First-principles data

## Cu₃AsS₂Se₂ [C2]
LDA results
conventional cell volume (16 atoms): 309.7 Å³
volume per atom: 19.36 Å³

## Ba₂FePtO₆ [Fm3̄m]
r²SCAN+U results
conventional cell volume (40 atoms): 522.0 Å³
volume per atom: 13.05 Å³

## Ca10N4SeS3 [P1]
PBEsol results
unit cell volume: 366.8 Å³
number of formula units Z: 1
volume per atom: 20.38 Å³

## TmBi₂O₄Br [P4/mmm]
PBEsol+U results
conventional cell volume (Z = 1): 134.7 Å³

## Ni₂AuIn₄ [R3̄m]
AM05 results
volume of the unit cell (hexagonal axes): 406.2 Å³
number of formula units Z: 3

## Ti₃SiB [Cmcm]
PET-OMAD-S (machine-learned potential) results
volume of the unit cell: 277.3 Å³
number of formula units Z: 4

## Sr₂Br₃Cl [P4̄m2]
PBEsol results
unit cell volume: 188.1 Å³
number of atoms in the cell: 6

## Au₂InAl₂Sn [P4/nmm]
r2SCAN results
cell volume: 252.1 Å³
number of formula units Z: 2

## TaV₃Co₄Ge₄ [Cm]
MACE-MPA-0 (machine-learned potential) results
volume of the unit cell (48 atoms): 637.8 Å³

## SiSSe [P1]
PET-OMat-S (machine-learned potential) results
unit cell volume (Z = 4): 307.0 Å³
volume per atom: 25.58 Å³

## SiC [Pm]
PBEsol results
conventional cell volume (Z = 4): 84.10 Å³
volume per atom: 10.51 Å³

## LaY₃Al₄O₁₂ [Im3̄m]
PBE results
volume of the unit cell: 418.0 Å³
number of atoms in the cell: 40

## Ba₃ScTi₂O₉ [Cmcm]
r2SCAN results
volume of the unit cell: 839.4 Å³
number of formula units Z: 4
volume per atom: 13.99 Å³

## rock salt NaBr
PBEsol results
cell volume: 207.7 Å³
number of formula units Z: 4
volume per atom: 25.97 Å³

## In₃Al₂As₅ [Cm]
PBEsol results
unit-cell volume: 518.4 Å³
number of atoms in the cell: 20

## Ta3Al [Pm-3n]
r2SCAN results
cell volume: 139.0 Å³
number of formula units Z: 2
volume per atom: 17.38 Å³